| Compound | Space group | Functional | Result |
|---|---|---|---|
| MgCdPbHgSe4 | I-4 | HSE06 | volume of the conventional unit cell (16 atoms) 494.6 Å³ |
| strontium tin nitride (Sr3SnN) | Pm-3m | r2SCAN | volume of the conventional unit cell (Z = 1) 143.5 Å³ |